Calculated properties

crystal	symmetry	system	method	enthalpy of formation [eV atom⁻¹]
ScBiO$_{3}$	R3m	-	r²SCAN	-2.46
RbC	Immm	-	r²SCAN	0.12
Ca3Cu8Sn4	P63mc	-	r²SCAN	-0.31
Bi4Sb3Te	Pm	-	r2SCAN+rVV10	-0.01
WC-type RuC	-	-	AM05	0.53
Nb$_{2}$AuAgS$_{4}$	P$\bar{3}$m1	-	r²SCAN	-0.95
La$_{2}$Sb$_{0.75}$Bi$_{0.25}$	I4/mmm	randomly substituted solid solution	r2SCAN+rVV10	-1.05
PuPa$_{3}$O$_{8}$	Pm$\bar{3}$m	-	r2SCAN+U	-3.96